First-principles data

crystal & symmetry & system & theory & result \\
\hline
PdPt$_5$Ga$_2$ & Pbam & - & r²SCAN & states at the Fermi level 0.79 per eV per atom \\
Hf$_2$ZrNi$_4$Bi$_2$Sb$_2$ & I$\bar{4}$2m & at a temperature of 300 K & r²SCAN & median free path (heat carriers) 99 nm; median speed (heat carriers) 2.3 km/s; median lifetime (heat carriers) 37 ps \\
NbRh$_7$ & Fm$\bar{3}$m & - & HSE & density of states within about 0.2 eV of the Fermi level 0.752 states/eV per atom; shear modulus (Hill average) 167.5 GPa; Young's modulus (Hill average) 420.6 GPa; elastic constant C11 453.9 GPa; elastic constant C12 203.4 GPa; elastic constant C44 203.4 GPa \\
Magnéli phase Ti$_8$O$_{15}$ & - & - & HSE & electronic permittivity 6.78; refractive index 2.60; birefringence 0.648; reflectance below the gap 0.198; electronic polarisability 38.4 Å³ per formula unit \\